With r2SCAN+rVV10, we obtain for monoclinic Sn2MnTl3Se6 (C2/m) a mean atoms-in-molecules (AIM) basin volume for Tl of 29.4 Å3, a mean atoms-in-molecules (AIM) basin volume for Mn of 12.6 Å3, a mean atoms-in-molecules (AIM) basin volume for Sn of 18.4 Å3 and a mean atoms-in-molecules (AIM) basin volume for Se of 29.3 Å3. With DFT (r2SCAN), we obtain for orthorhombic Al4P3As (Amm2) a largest Al–ligand distance in the first coordination shell of 2.433 Å.